First-principles data

crystal; symmetry; case; theory; remark; result
Na2CaP4O12; P4/nbm, tetragonal; -; r2SCAN meta-GGA; -; "modulus of the calcium nuclear quadrupole coupling e²Qq/h 0.515 MHz; highest Ca NQR frequency 0.110 MHz; electric field gradient (EFG) V_zz at phosphorus nuclei -8.22 ×10²¹ V/m²; η of the EFG at P 0.60"
a-Te-Se-Ge (35 at.% Se and 25 at.% Ge, balance Te); -; -; r2SCAN+rVV10; "a learned potential made the glass; this method failed its lab check; its conductivities tend to be low"; "harmonic (Allen-Feldman) thermal conductivity at 100 K 0.117 W/mK; harmonic (Allen-Feldman) thermal conductivity at 150 K 0.122 W/mK; harmonic (Allen-Feldman) thermal conductivity at 200 K 0.124 W/mK; harmonic (Allen-Feldman) thermal conductivity at 250 K 0.125 W/mK; harmonic (Allen-Feldman) thermal conductivity at 400 K 0.126 W/mK; harmonic (Allen-Feldman) thermal conductivity at 500 K 0.126 W/mK"
Fe2TcCl8 (iron technetium chloride); C2/m, monoclinic; -; r2SCAN+U+rVV10; -; "average iron spin moment with its induced spin polarisation included 4 μB; average technetium spin moment with its induced spin polarisation included 3 μB"
Na3Ni2PdO6 (sodium nickel palladium oxide); C2/m, monoclinic; -; r2SCAN+U; -; magnetic moment per atom 0.0 Bohr magnetons per atom
CsAg2LaBr6 (cesium silver lanthanum bromide); C2/m, monoclinic; -; r2SCAN+rVV10; -; "barycentre of the filled part of the La 4f band referenced to the valence band edge E_v -1.46 eV; 4p orbital population per Br atom (occupied states) 5.5; barycentre of the filled part of the Br 4p band referenced to the valence band edge E_v -2.12 eV"
BaCdSnP2 (barium cadmium tin phosphide); R-3m, rhombohedral; temperature: 600, bands: hse06, carriers: holes, doping: 19; strained cells' levels (r2SCAN, without spin-orbit coupling); -; deformation potential E_def of the valence band 2.4 eV
ZrNbIn2 intermetallic; P4/mmm, tetragonal; -; r2SCAN meta-GGA; -; electronic density of states at the Fermi level N(E_F) 0.43 per eV per atom
YMnFeSi2 (yttrium manganese iron silicide); I-4m2, tetragonal; -; r2SCAN meta-GGA; -; "stiffness matrix element C11 187 GPa; stiffness matrix element C12 69.7 GPa; stiffness matrix element C13 59.7 GPa; stiffness matrix element C33 211 GPa; stiffness matrix element C44 95.7 GPa; stiffness matrix element C66 95.2 GPa"
amorphous Co73Ta17Cu10; -; -; r2SCAN meta-GGA; "a learned potential made the glass; some cells are partly ordered"; "phonon heat capacity C_v(100 K) in the harmonic approximation 0.183 kJ/(kg K); phonon heat capacity C_v(150 K) in the harmonic approximation 0.239 kJ/(kg K); phonon heat capacity C_v(200 K) in the harmonic approximation 0.266 kJ/(kg K); phonon heat capacity C_v(250 K) in the harmonic approximation 0.281 kJ/(kg K); phonon heat capacity C_v(300 K) in the harmonic approximation 0.290 kJ/(kg K); phonon heat capacity C_v(400 K) in the harmonic approximation 0.299 kJ/(kg K)"
Al3C (aluminum carbide); R-3m, rhombohedral; -; r2SCAN meta-GGA; -; "imaginary dielectric function ε_2 (interband only) at 0.5 eV 29; imaginary dielectric function ε_2 (interband only) at 0.75 eV 28; imaginary dielectric function ε_2 (interband only) at 1 eV 21; imaginary dielectric function ε_2 (interband only) at 1.25 eV 14; imaginary dielectric function ε_2 (interband only) at 1.5 eV 17; imaginary dielectric function ε_2 (interband only) at 2 eV 18"
CaLa3Co intermetallic; Pm-3m, cubic; -; r2SCAN meta-GGA; -; "unscreened intraband plasma energy 2.26 eV; lowest plasmon energy 9.66 eV; −Re(ε)/Im(ε) at a wavelength of 633 nm 0.01; solar absorptance α_s (opaque) 39 %; fraction of daylight transmitted by a 10-nm-thick film 26 %; mean imaginary part of the interband dielectric function from 800 to 2500 nm 42"
HgCdTe2(100) [zincblende (110)]/ZnSe(110); -; -; r2SCAN+rVV10; -; "interfacial work of separation 0.16 J m-2; closest atomic contact across the interface 2.73 Å; interfacial dipole energy -0.29 eV"
C7H7Cl2CuNO; P-1; -; r2SCAN+rVV10; -; "electric field gradient (EFG) V_zz at nitrogen nuclei -5.63 ×10²¹ V/m²; η of the EFG at N 0.11; modulus of the nitrogen nuclear quadrupole coupling e²Qq/h 2.78 MHz; highest N NQR frequency 2.16 MHz; electric field gradient (EFG) V_zz at copper nuclei -10.5 ×10²¹ V/m²; η of the EFG at Cu 0.27"
ordered Cd0.5Zn0.5Se; Cm, monoclinic; Al on the Zn site (AlZn), site 2a: 0.49 0 0.48; r2SCAN+rVV10 with HSE06 band edges; -; "(+/0) charge transition level above the VBM 1.83 eV; (+/0) charge transition level below the CBM 0.02 eV"
In5GaNAs5; Cm, monoclinic; -; PET-OMat-S (machine-learned potential); -; θ_D from elastic constants 246.4 K
Y2ZnGe3 (yttrium zinc germanide); P-6m2, hexagonal; -; PET-OMAD-S (machine-learned potential); -; min. optical phonon freq. at Γ (imag. as negative) 57.57 cm-1
RbBe4(BO3)3; Pnma; -; HSE06 hybrid DFT; -; "calculated minimum vertical gap between the valence and conduction bands 7.04 eV; calculated energy gap including spin-orbit interaction 7.01 eV"
CaPt5Si2; Immm; -; r2SCAN meta-GGA; -; "shear modulus of elasticity 73.8 GPa; Young's modulus 194 GPa; Poisson's ratio (μ) 0.32; density ρ 13.4 g/cm³; hydrostatic bulk modulus 172 GPa; elastic anisotropy (universal index) 0.54"
Ni8SiAs2; C2/m, monoclinic; -; r2SCAN meta-GGA; -; "width of the hyperbolic region 0.00 eV; mean imaginary part of the interband dielectric function from 800 to 2500 nm 42"
MgPuO4 (magnesium plutonium oxide); P2_1/c, monoclinic; -; r2SCAN meta-GGA; -; "nearest-neighbour bond length d(Pu–O) 1.90 Å; nearest-neighbour bond length d(Mg–O) 2.00 Å"
Li2SrNpCl8 (lithium strontium neptunium chloride); P2/m, monoclinic; -; r2SCAN+U; -; formation energy -2.2 eV atom⁻¹
CaRhCuGe2 (calcium rhodium copper germanide); I-4m2, tetragonal; -; r2SCAN meta-GGA; -; "electric field gradient (EFG) V_zz at calcium nuclei -0.60 ×10²¹ V/m²; η of the EFG at Ca 0.00; modulus of the calcium nuclear quadrupole coupling e²Qq/h 0.592 MHz; highest Ca NQR frequency 0.127 MHz; electric field gradient (EFG) V_zz at rhodium nuclei -3.13 ×10²¹ V/m²; η of the EFG at Rh 0.00"
MgCdZn3S5; R3m; +1% uniaxial strain along [1-100]; DFT (PBEsol); -; "min. optical phonon freq. at Γ (imag. as negative) 35.30 cm-1; mean clamped-ion dielectric constant 5.719; orientationally averaged refractive index in the long-wavelength limit 2.392"
Ti4PtIn intermetallic; C2/m, monoclinic; -; r2SCAN meta-GGA; -; "volume-specific absorption cross-section σ_abs/V of a small sphere in H₂O (400–700 nm) 15 μm²/μm³; volume-specific absorption cross-section σ_abs/V of a small sphere in H₂O (700–1350 nm) 4.4 μm²/μm³"
LaPdGa; P-6m2; -; DFT (PBEsol); -; min. optical phonon freq. at Γ (imag. as negative) 98.95 cm-1
Ge3As2Se6; R-3m, rhombohedral; -; r2SCAN + spin-orbit coupling; The undoped crystal's own electrons and holes change the coefficient by 10 μV/K or more up to 10¹⁹ per cm³ at 600 K and up to 10²⁰ at 900 K, and the second set's often at heavier doping and lower temperature too. Those values hang on the gap, and on giving electrons and holes the same relaxation time. r2SCAN usually makes a gap too narrow. HSE06 gives these bands a gap of 0.54 eV; "n_i(300 K) 3.8e+16 cm^-3; n_i(600 K) 3.1e+18 cm^-3; n_i(900 K) 1.8e+19 cm^-3"
Ni6Cu2Al intermetallic; P4_2/mnm, tetragonal; -; r2SCAN meta-GGA; -; "plasma frequency ω_p 4.53 eV; v_F,rms 3.22 ×10⁵ m/s; ρ_0λ product 10.0 ×10⁻¹⁶ Ω m²; smallest principal plasma frequency 4.42 eV; plasma frequency along the direction where it is highest 4.59 eV; ρλ product along the best axis 9.94 ×10⁻¹⁶ Ω m²"
Li5IrO4; C2/m; -; r2SCAN meta-GGA; -; magnetic moment per atom 0.0 Bohr magnetons per atom
Lu0.375Gd0.625TaO4; P2/c, monoclinic; randomly substituted solid solution; r2SCAN meta-GGA; -; V/N 12 Å^3/atom
Zn2CdHgS3Se; Amm2, orthorhombic; biaxially strained by +2.25% in the (100) plane; DFT-LDA; -; V/N 23 Å^3/atom
RbK4Np3O12 (rubidium potassium neptunium oxide); Im-3m, cubic; -; r2SCAN meta-GGA; -; "nearest-neighbour bond length d(Np–O) 1.83 Å; nearest-neighbour bond length d(Rb–O) 2.55 Å; nearest-neighbour bond length d(K–O) 3.10 Å"
Ca6Ag2NS; P21/c; -; r2SCAN+rVV10; -; "mean Bader charge on calcium atoms 1.33 e; mean Bader charge on silver atoms -2.12 e; mean Bader charge on nitrogen atoms -2.10 e; mean Bader charge on sulfur atoms -1.65 e"